Formula & Space group & Method & Result \\
\hline
Ti₃In & #223 & r²SCAN & unit cell volume (8 atoms) 144.6 Å³; volume per atom 18.07 Å³ \\
SnMoS₂Se₂ & #160 & PBE+D3(BJ) & unit cell volume (hexagonal axes, 18 atoms) 375.0 Å³; volume per atom 20.83 Å³ \\
MgSn₂O₃ & #25 & r²SCAN & unit cell volume (Z = 2) 226.8 Å³ \\
Al₃GaO₆ & #146 & PBEsol & unit cell volume (hexagonal axes) 265.8 Å³; number of formula units Z 3 \\
Rh₄Pt₄Sb & #139 & r²SCAN & unit cell volume (Z = 2) 270.0 Å³; volume per atom 15.00 Å³ \\
Sb₂S₂Te & #139 & PBE+D3(BJ) & unit cell volume 245.9 Å³; number of atoms in the cell 10; volume per atom 24.59 Å³ \\
MnScVO₄ & #91 & r²SCAN & unit cell volume (28 atoms) 320.3 Å³ \\
Bi₄SeS₂ & #166 & r²SCAN+rVV10 & unit cell volume (hexagonal axes, Z = 3) 611.7 Å³ \\